DFT results

AlGaTe<sub>3</sub> (Cc), conduction electrons by r2SCAN + spin-orbit coupling (remark: The undoped crystal's own electrons and holes change the coefficient by 10 μV/K or more up to 10¹⁸ per cm³ at 900 K, and the second set's often at heavier doping and lower temperature too. Those values hang on the gap, and on giving electrons and holes the same relaxation time. r2SCAN usually makes a gap too narrow. HSE06 gives these bands a gap of 1.23 eV) → S at carrier concentration 1e+18 cm⁻³ and T = 900 K -504 μV/K, S at carrier concentration 1e+19 cm⁻³ and T = 900 K -355 μV/K, S at carrier concentration 1e+20 cm⁻³ and T = 900 K -181 μV/K, S at carrier concentration 1e+21 cm⁻³ and T = 900 K -84 μV/K
SrCuScSe2S (Cmcm), electrons by r2SCAN + spin-orbit coupling (remark: The undoped crystal's own electrons and holes change the coefficient by 10 μV/K or more up to 10¹⁸ per cm³ at 900 K, and the second set's often at heavier doping and lower temperature too. Those values hang on the gap, and on giving electrons and holes the same relaxation time. r2SCAN usually makes a gap too narrow. HSE06 gives these bands a gap of 1.57 eV) → S at carrier concentration 1e+18 cm⁻³ and T = 900 K -546 μV/K, S at carrier concentration 1e+19 cm⁻³ and T = 900 K -415 μV/K, S at carrier concentration 1e+20 cm⁻³ and T = 900 K -228 μV/K, S at carrier concentration 1e+21 cm⁻³ and T = 900 K -89 μV/K
alpha-B<sub>6</sub>O, free holes by HSE06 + spin-orbit coupling → S at carrier concentration 1e+18 cm⁻³ and T = 900 K 690 μV/K, S at carrier concentration 1e+19 cm⁻³ and T = 900 K 492 μV/K, S at carrier concentration 1e+20 cm⁻³ and T = 900 K 300 μV/K, S at carrier concentration 1e+21 cm⁻³ and T = 900 K 143 μV/K
HgRb<sub>2</sub>O<sub>2</sub> (I4/mmm), conduction electrons by HSE06 + spin-orbit coupling → S at carrier concentration 1e+18 cm⁻³ and T = 900 K -752 μV/K, S at carrier concentration 1e+19 cm⁻³ and T = 900 K -553 μV/K, S at carrier concentration 1e+20 cm⁻³ and T = 900 K -355 μV/K, S at carrier concentration 1e+21 cm⁻³ and T = 900 K -165 μV/K
BiAsSe3 (P21/m), holes by r2SCAN + spin-orbit coupling (remark: The undoped crystal's own electrons and holes change the coefficient by 10 μV/K or more up to 10¹⁹ per cm³ at 600 K and up to 10²⁰ at 900 K, and the second set's often at heavier doping and lower temperature too. Those values hang on the gap, and on giving electrons and holes the same relaxation time. r2SCAN usually makes a gap too narrow. HSE06 gives these bands a gap of 0.67 eV) → S at carrier concentration 1e+18 cm⁻³ and T = 900 K 31 μV/K, S at carrier concentration 1e+19 cm⁻³ and T = 900 K 168 μV/K, S at carrier concentration 1e+20 cm⁻³ and T = 900 K 287 μV/K, S at carrier concentration 1e+21 cm⁻³ and T = 900 K 125 μV/K
Pb2(HF2)(PF6)F2 (P-1), electrons by HSE06 + spin-orbit coupling → S at carrier concentration 1e+18 cm⁻³ and T = 900 K -810 μV/K, S at carrier concentration 1e+19 cm⁻³ and T = 900 K -611 μV/K, S at carrier concentration 1e+20 cm⁻³ and T = 900 K -412 μV/K, S at carrier concentration 1e+21 cm⁻³ and T = 900 K -212 μV/K
ScAgSrS<sub>3</sub> (P2<sub>1</sub>/m), conduction electrons by HSE06 + spin-orbit coupling → S at carrier concentration 1e+18 cm⁻³ and T = 900 K -582 μV/K, S at carrier concentration 1e+19 cm⁻³ and T = 900 K -385 μV/K, S at carrier concentration 1e+20 cm⁻³ and T = 900 K -195 μV/K, S at carrier concentration 1e+21 cm⁻³ and T = 900 K -53 μV/K
InNbO3 (R-3), electrons by HSE06 + spin-orbit coupling → S at carrier concentration 1e+18 cm⁻³ and T = 900 K -796 μV/K, S at carrier concentration 1e+19 cm⁻³ and T = 900 K -600 μV/K, S at carrier concentration 1e+20 cm⁻³ and T = 900 K -401 μV/K, S at carrier concentration 1e+21 cm⁻³ and T = 900 K -202 μV/K
BeCd<sub>4</sub>Se<sub>5</sub> (I-4), free holes by r2SCAN + spin-orbit coupling → S at carrier concentration 1e+18 cm⁻³ and T = 900 K 686 μV/K, S at carrier concentration 1e+19 cm⁻³ and T = 900 K 488 μV/K, S at carrier concentration 1e+20 cm⁻³ and T = 900 K 295 μV/K, S at carrier concentration 1e+21 cm⁻³ and T = 900 K 129 μV/K
AlAgGeO<sub>4</sub> (I-4), conduction electrons by HSE06 + spin-orbit coupling → S at carrier concentration 1e+18 cm⁻³ and T = 900 K -523 μV/K, S at carrier concentration 1e+19 cm⁻³ and T = 900 K -326 μV/K, S at carrier concentration 1e+20 cm⁻³ and T = 900 K -147 μV/K
PbB<sub>2</sub>O<sub>3</sub>F<sub>2</sub> (P31m), conduction electrons by r2SCAN + spin-orbit coupling → S at carrier concentration 1e+18 cm⁻³ and T = 900 K -813 μV/K, S at carrier concentration 1e+19 cm⁻³ and T = 900 K -614 μV/K, S at carrier concentration 1e+20 cm⁻³ and T = 900 K -416 μV/K, S at carrier concentration 1e+21 cm⁻³ and T = 900 K -220 μV/K
Cu2GaAlO4 (P-3m1), holes by HSE06 + spin-orbit coupling → S at carrier concentration 1e+18 cm⁻³ and T = 900 K 894 μV/K, S at carrier concentration 1e+19 cm⁻³ and T = 900 K 696 μV/K, S at carrier concentration 1e+20 cm⁻³ and T = 900 K 498 μV/K, S at carrier concentration 1e+21 cm⁻³ and T = 900 K 297 μV/K